DFT results

At the r2SCAN+rVV10 level, Ni5U2O12 (R-3) shows a D_calc of 7.75 g/cm3, an E_hull (compound itself excluded from the hull) of 50 meV per atom, an atomisation energy per atom of 5.74 eV per atom and a Fermi-level density of states of 0.05 per eV per atom.

At the r2SCAN+U level, CrOF2 (Cc) shows a D_calc of 4.05 g/cm3 and an E_hull (compound itself excluded from the hull) of 108 meV per atom.